According to r2SCAN, UNi2Si2 in P4/nmm (remark: doubtful) has a spectral reflectance at 589 nm of 51.99 %, a refractive index at a wavelength of 589 nm of 3.286, an extinction coefficient k at 589 nm of 3.001, a refractive index at a wavelength of 193 nm of 2.014 and an extinction coefficient k at 193 nm of 1.993. At the SCAN level, TaNbPd in P4/mbm (1 + 1 superlattice) shows a spectral reflectance at 589 nm of 61.61 %, a refractive index at a wavelength of 589 nm of 3.275, a refractive index at a wavelength of 193 nm of 1.424 and an extinction coefficient k at 193 nm of 2.256. According to PBEsol, NbIr in P4/mmm, #123 (-2% [001] uniaxial strain) has a spectral reflectance at 589 nm of 55.41 %, a refractive index at a wavelength of 193 nm of 1.219 and an extinction coefficient k at 193 nm of 2.659.